First-principles data

cubic TiIrCoIn (F-43m) was studied in HSE06, where its unit cell volume equals 243.9 Å³ and its number of formula units Z equals 4.
rhombohedral LaCrAs2 (R-3m) was studied in r2SCAN, where its unit cell volume (hexagonal axes, 12 atoms) equals 266.8 Å³.
Within MACE-MPA-0 (machine-learned potential), IrPtGeSi (Pmn21) is found to have a unit cell volume (Z = 2) of 124.6 Å³ and a volume per atom of 15.58 Å³.
Within r2SCAN, berlinite (AlPO4) (P3_121) is found to have a unit cell volume of 232.8 Å³ and a number of atoms in the cell of 18.
Within r2SCAN, HfGeO4 (I41/amd) is found to have a unit cell volume of 278.5 Å³ and a number of formula units Z of 4.
orthorhombic In3GaAs3Bi (Amm2) was studied in LDA, where its unit cell volume (Z = 2) equals 454.2 Å³.
Within HISS, NpF3 (P63/m) is found to have a unit cell volume (8 atoms) of 129.4 Å³ and a volume per atom of 16.18 Å³.
Within vdW-DF-cx, tetragonal HfMoC2 (P-4m2) is found to have a unit cell volume of 56.24 Å³ and a number of atoms in the cell of 4.